Simulation summary

Within DFT (PBE), Ag$_{5}$CuSn$_{6}$ (space group P$\bar{3}$m1) is found to have a unit cell volume (Z = 1) of 277.5 Å³ and a volume per atom of 23.12 Å³. Within PBE+U, orthorhombic RbK2Co2O4 (space group F222) is found to have a cell volume of 1193 Å³ and a number of formula units Z of 8. Within r2SCAN meta-GGA, LiAl4BO8 (space group F-43m) is found to have a cell volume V (Z = 4) of 459.2 Å³. Within r2SCAN meta-GGA, LiTmTa$_{5}$ (space group P4/nmm) is found to have a cell volume V of 841.3 Å³ and a number of atoms in the cell of 42. Rb$_{2}$MgGeTe$_{4}$ (space group I$\bar{4}$2m) was studied in MACE-MPA-0 (machine-learned potential), where its cell volume equals 604.4 Å³, its number of atoms in the cell equals 16 and its volume per atom equals 37.78 Å³. Within r2SCAN meta-GGA, Sc$_{4}$SiSe$_{2}$S (space group Cmmm) is found to have a unit-cell volume of 317.3 Å³ and a number of atoms in the cell of 16. Within r2SCAN meta-GGA, Mo2Ru3Ni (space group P-6m2) (remark: doubtful) is found to have a cell volume (Z = 1) of 83.10 Å³. CaLaAgSe$_{3}$ (space group P2$_{1}$/m) was studied in r2SCAN meta-GGA, where its unit-cell volume equals 325.7 Å³ and its number of atoms in the cell equals 12. Within r2SCAN meta-GGA, LiFeF$_{6}$ (space group R$\bar{3}$) is found to have a unit cell volume (hexagonal axes, 24 atoms) of 269.9 Å³. Within r2SCAN meta-GGA, Rb$_{2}$TaCl$_{3}$F (space group Immm) is found to have a volume of the unit cell (Z = 2) of 348.4 Å³. GeO2 (space group Pbcn) was studied in r2SCAN meta-GGA, where its unit-cell volume equals 220.8 Å³ and its number of atoms in the cell equals 24. Within r2SCAN meta-GGA, CeIr$_{5}$ (space group F$\bar{4}$3m) is found to have a unit-cell volume of 403.9 Å³ and a number of formula units Z of 4.